## Sn2PbSi [I-42d, #122]
r²SCAN results
cell volume V: 516.2 Å³
number of atoms in the cell: 16

## potassium hydrosulfide [Cmcm, #63]
r²SCAN results
cell volume V: 272.1 Å³
number of atoms in the cell: 12

## K3B6O10Br [R3m]
r2SCAN+D3 results
cell volume V (hexagonal axes): 774.0 Å³
number of atoms in the cell: 60
volume per atom: 12.90 Å³

## Fe2CoAg [Pmmm, #47]
PET-OMat-S (machine-learned potential) results
cell volume V (Z = 1): 53.06 Å³

## Al2SbP [I-42d, #122]
r2SCAN+rVV10 results
cell volume V: 390.1 Å³
number of atoms in the cell: 16
volume per atom: 24.38 Å³

## TaZrWMo [P4mm, #99]
r²SCAN results
cell volume V: 70.64 Å³
number of atoms in the cell: 4
volume per atom: 17.66 Å³

## Ba2SrIn2As4 [C2/m, #12]
SOGGA results
cell volume V (Z = 2): 517.7 Å³

## Y6Au4AlGa [I4/mmm]
r²SCAN results
cell volume V: 555.1 Å³
number of atoms in the cell: 24

## LuSnSbO6 [P312, #149]
r²SCAN results
cell volume V (Z = 1): 109.9 Å³
volume per atom: 12.21 Å³

## Hf2Ge [I4/mcm, #140]
OFR2 results
cell volume V (Z = 4): 225.6 Å³

## Ba2ScSbO6 [P4/mmm, #123]
SevenNet-l3i5 (machine-learned potential) results
cell volume V: 144.9 Å³
number of atoms in the cell: 10
volume per atom: 14.49 Å³

## Cd2SSe [P3m1]
PBEsol results
cell volume V (4 atoms): 105.9 Å³